First-principles data

O6 Pt1 Sb1 Y1 (P-31c) / DFT (r2SCAN) / formation energy: -2.0 eV/atom
C3H5LiO4 (P21/c) / r2SCAN+rVV10 / volume: 9 Å³/atom
Nb2 Te4 V1 (C2/m) / DFT (r2SCAN) / quadrupole coupling size (V): 0.560 MHz / highest NQR line (V): 0.120 MHz
Ra3In2O6 (I4/mmm) / r2SCAN shifted to the HSE06 gap / calculated onset above band gap: 0.65 eV / onset of direct absorption at 10 per μm: 4.05 eV / direct absorption at 589 nm: 0.00 per μm / efficiency of an ideal solar cell 0.5 μm thick by direct absorption: 8.7 %